DFT results

DFT-PBE run on CuAl2 (P4/mmm) finished: unit cell volume (Z = 1) = 49.81 Å³, volume per atom = 16.60 Å³
BEEF-vdW run on MgY3O (Pm-3m) finished: cell volume V = 114.0 Å³, number of atoms in the cell = 5
DFT-r2SCAN run on CsScO2 (R-3m) finished: cell volume V (hexagonal axes) = 193.7 Å³, number of formula units Z = 3
DFT-r2SCAN run on Fe2Zn5 (C2/m) finished: volume of the conventional unit cell (14 atoms) = 185.4 Å³
DFT-r2SCAN run on Lu6Hf3N10 (C2/m) finished: unit cell volume = 506.9 Å³, number of atoms in the cell = 38, volume per atom = 13.34 Å³
DFT (LDA) run on CsAgSe (P4/nmm) finished: volume of the unit cell = 166.2 Å³, number of atoms in the cell = 6
DFT-PBEsol run on WTi2IrO8 (Cmm2) finished: unit cell volume = 256.7 Å³, number of atoms in the cell = 24
r2SCAN+rVV10 run on LiSc2I6 (P-31m) finished: cell volume V = 622.4 Å³, number of atoms in the cell = 18
SCAN+rVV10 run on germanium carbide (GeC) (P-4m2) finished: unit cell volume (Z = 4) = 99.04 Å³
DFT-PBEsol run on Hf2TiN2 (C2/m) finished: conventional cell volume (20 atoms) = 256.3 Å³
SevenNet-l3i5+D3(BJ) (machine-learned potential) run on Ti2S4Br3Cl (P1) finished: unit-cell volume = 228.0 Å³, number of formula units Z = 1, volume per atom = 22.80 Å³
DFT-r2SCAN run on maldonite (Au2Bi) finished: unit-cell volume = 517.0 Å³, number of formula units Z = 8
DFT-PBE run on HfIrSn (P-62m) finished: cell volume V (9 atoms) = 173.8 Å³
DFT-PBEsol run on Rb2Sb2STe3 (P1) finished: cell volume (8 atoms) = 308.6 Å³, volume per atom = 38.57 Å³
r2SCAN+D3(BJ) run on LaCuTi2O6 (P4/mmm) finished: cell volume = 114.5 Å³, number of atoms in the cell = 10, volume per atom = 11.45 Å³
DFT-HSE06 run on BaSrIr2Rh4In8 (P2/m) finished: unit cell volume = 353.7 Å³, number of formula units Z = 1, volume per atom = 22.11 Å³
DFT-PBE run on HfTa5N6 (P-31m) finished: unit cell volume = 133.1 Å³, number of formula units Z = 1, volume per atom = 11.09 Å³
r2SCAN+rVV10 run on Sc2NCl2 (R-3m) finished: unit cell volume (hexagonal axes, 15 atoms) = 255.3 Å³
SevenNet-0+D3(BJ) (machine-learned potential) run on sodium chloride (NaCl) finished: unit cell volume (Z = 4) = 173.7 Å³
PET-OMAD-S (machine-learned potential) run on SiGeO4 (I-4) finished: unit cell volume (12 atoms) = 185.7 Å³, volume per atom = 15.47 Å³
DFT-r2SCAN run on Sc3In2YN6 (P-3m1) finished: unit cell volume (Z = 1) = 147.9 Å³, volume per atom = 12.33 Å³
DFT-r2SCAN run on KLaCo4Ge2As2 (P4/mmm) finished: unit cell volume = 189.2 Å³, number of atoms in the cell = 10
DFT-r2SCAN run on silver hexaselenohypodiphosphate (Ag2PSe3) (P212121) finished: unit cell volume (Z = 8) = 1111 Å³
DFT-r2SCAN run on Sc3Te2S2 (C2/m) finished: cell volume = 333.8 Å³, number of atoms in the cell = 14
BLYP run on CaPbTi2O6 (Pmm2) (remark: doubtful: it relaxed to a cell whose proportions differ from the given one's by over 8%) finished: conventional cell volume (10 atoms) = 142.0 Å³, volume per atom = 14.20 Å³
r2SCAN-L run on InGaAl2P4 (I-4) finished: volume of the conventional unit cell = 344.4 Å³, number of formula units Z = 2
DFT-r2SCAN run on LaUPu2O8 (Pmmm) finished: conventional cell volume = 162.7 Å³, number of atoms in the cell = 12
DFT-r2SCAN run on Ta5NbC3 (Cm) finished: volume of the unit cell (Z = 2) = 249.0 Å³
r2SCAN+U run on MgCoCrO4 (Imma) finished: cell volume V (28 atoms) = 278.3 Å³, volume per atom = 9.940 Å³
DFT-PBEsol run on SrSc2ZrO6 (R32) finished: volume of the unit cell (hexagonal axes) = 376.2 Å³, number of formula units Z = 3, volume per atom = 12.54 Å³
PET-OMat-S (machine-learned potential) run on zavaritskite (bismuth oxyfluoride) finished: cell volume V = 93.59 Å³, number of atoms in the cell = 6
PET-OMat-S (machine-learned potential) run on HfTiO4 (P21/m) finished: cell volume = 131.8 Å³, number of atoms in the cell = 12